We ran r2SCAN on a F(O)-Si(Hf) pair in polar orthorhombic hafnia in Pca2₁, no. 29 (remark: some electrons of F_O–Si_Hf(-3) may be the host's own) and found that its association energy (F(O) (q = -1) + Si(Hf) (q = -2) ⇌ (F(O)-Si(Hf)) (q = -3), isolated defects minus complex) is 0.96 eV.
When a Mo(In)-Hᵢ pair in bixbyite indium(III) oxide in Ia3̄, no. 206 is calculated with r2SCAN, the association energy (Mo(In) (q = +3) + Hᵢ (q = +1) ⇌ (Mo(In)-Hᵢ) (q = +4), isolated defects minus complex) is -0.87 eV, the association energy (Mo(In) (q = +2) + Hᵢ (q = +1) ⇌ (Mo(In)-Hᵢ) (q = +3), isolated defects minus complex) is -0.59 eV and the association energy (Mo(In) (q = +1) + Hᵢ (q = +1) ⇌ (Mo(In)-Hᵢ) (q = +2), isolated defects minus complex) is -0.27 eV.
When Ta on Sn's site next to a vacancy of O in rutile SnO2 in P42/mnm is calculated with PBE0, the association energy (Ta(Sn) (q = +1) + V(O) (q = +2) ⇌ (Ta(Sn)-V(O)) (q = +3), isolated defects minus complex) is -0.78 eV and the association energy (Ta(Sn) (q = +1) + V(O) (q = 0) ⇌ (Ta(Sn)-V(O)) (q = +1), isolated defects minus complex) is -0.41 eV.
We ran r2SCAN on Mg on Si's site next to Si on N's site in β-Si3N4 in P63/m and found that its association energy (Mg(Si) (q = 0) + Si(N) (q = +1) ⇌ (Mg(Si)-Si(N)) (q = +1), isolated defects minus complex) is 4.83 eV, its association energy (Mg(Si) (q = -1) + Si(N) (q = +1) ⇌ (Mg(Si)-Si(N)) (q = 0), isolated defects minus complex) is 2.70 eV, its association energy (Mg(Si) (q = -2) + Si(N) (q = +1) ⇌ (Mg(Si)-Si(N)) (q = -1), isolated defects minus complex) is 0.58 eV, its association energy (Mg(Si) (q = -2) + Si(N) (q = 0) ⇌ (Mg(Si)-Si(N)) (q = -2), isolated defects minus complex) is 0.34 eV and its association energy (Mg(Si) (q = -2) + Si(N) (q = -1) ⇌ (Mg(Si)-Si(N)) (q = -3), isolated defects minus complex) is -1.19 eV.
We ran HSE06 on a B(C)-B(C) pair in diamond (carbon) and found that its association energy (B(C) (q = -1) + B(C) (q = -1) + 2 h⁺ ⇌ (B(C)-B(C)) (q = 0), isolated defects minus complex) is 1.80 eV, its association energy (B(C) (q = -1) + B(C) (q = -1) + h⁺ ⇌ (B(C)-B(C)) (q = -1), isolated defects minus complex) is 0.45 eV and its association energy (B(C) (q = -1) + B(C) (q = -1) ⇌ (B(C)-B(C)) (q = -2), isolated defects minus complex) is -2.28 eV.
We ran HSE06 on P on S's site next to a vacancy of S in 2H-MoS2 in P63/mmc and found that its association energy (P(S) (q = -1) + V(S) (q = 0) + h⁺ ⇌ (P(S)-V(S)) (q = 0), isolated defects minus complex) is 0.18 eV and its association energy (P(S) (q = -1) + V(S) (q = 0) ⇌ (P(S)-V(S)) (q = -1), isolated defects minus complex) is 0.05 eV.
We ran r2SCAN on a F(O)-Zn(Ga) pair in beta-gallium(III) oxide and found that its association energy (F(O) (q = +1) + Zn(Ga) (q = 0) ⇌ (F(O)-Zn(Ga)) (q = +1), isolated defects minus complex) is 0.45 eV and its association energy (F(O) (q = +1) + Zn(Ga) (q = -1) ⇌ (F(O)-Zn(Ga)) (q = 0), isolated defects minus complex) is 0.89 eV.
We ran HSE06 on a B(Mg)-N(O) pair in magnesium oxide (remark: B_Mg–N_O(+4) has rearranged away from the named sites; B_Mg–N_O(+4) may not be converged) and found that its association energy (B(Mg) (q = +1) + N(O) (q = +3) ⇌ (B(Mg)-N(O)) (q = +4), isolated defects minus complex) is 3.41 eV.
We ran PBE0 on a V(Zr)-Hᵢ pair in baddeleyite (zirconium dioxide) (remark: v_Zr can rearrange into a lower defect) and found that its association energy (V(Zr) (q = -4) + Hᵢ (q = +1) ⇌ (V(Zr)-Hᵢ) (q = -3), isolated defects minus complex) is 2.31 eV.
We ran r2SCAN on a N(O)-V(Y) pair in bixbyite yttria (remark: N_O–v_Y(-4) may not be converged) and found that its association energy (N(O) (q = -1) + V(Y) (q = -3) ⇌ (N(O)-V(Y)) (q = -4), isolated defects minus complex) is -1.51 eV.
When N on O's site next to Sr on La's site in rhombohedral LaAlO3 in R-3c is calculated with r2SCAN, the association energy (N(O) (q = +4) + Sr(La) (q = -1) ⇌ (N(O)-Sr(La)) (q = +3), isolated defects minus complex) is 0.37 eV, the association energy (N(O) (q = +3) + Sr(La) (q = -1) ⇌ (N(O)-Sr(La)) (q = +2), isolated defects minus complex) is 0.50 eV, the association energy (N(O) (q = 0) + Sr(La) (q = -1) ⇌ (N(O)-Sr(La)) (q = -1), isolated defects minus complex) is 0.01 eV and the association energy (N(O) (q = -1) + Sr(La) (q = -1) ⇌ (N(O)-Sr(La)) (q = -2), isolated defects minus complex) is -0.21 eV.
We ran HSE06 on a N(O)-P(Ge) pair in alpha-quartz germania and found that its association energy (neutral defects, isolated defects minus complex) is 3.34 eV.